* CeFeCoGe2 [I-4m2, No. 119]: PET-OMat-S (machine-learned potential) unit cell volume 165.1 Å³, number of formula units Z 2, volume per atom 16.51 Å³
* CaHfO3 [R3c, No. 161]: MACE-MPA-0 (machine-learned potential) cell volume V (hexagonal axes) 398.3 Å³, number of atoms in the cell 30, volume per atom 13.28 Å³
* Ti4RhAu [P4/mmm, No. 123]: PBEsol unit-cell volume (6 atoms) 94.46 Å³
* La6P4SeS [C2/m, No. 12]: SevenNet-0 (machine-learned potential) unit cell volume 662.8 Å³, number of formula units Z 2, volume per atom 27.62 Å³
* Ba2RuPbS6 [P4/mmm, No. 123]: MACE-MPA-0 (machine-learned potential) conventional cell volume (Z = 1) 258.8 Å³, volume per atom 25.88 Å³
* rutile FeF2 [P4_2/mnm, No. 136]: optB86b-vdW volume of the conventional unit cell (6 atoms) 72.66 Å³
* hexagonal Laves phase ZrAl2: r2SCAN volume of the unit cell (12 atoms) 211.0 Å³
* HfZrN [Cmmm, No. 65]: r2SCAN unit cell volume (Z = 4) 189.0 Å³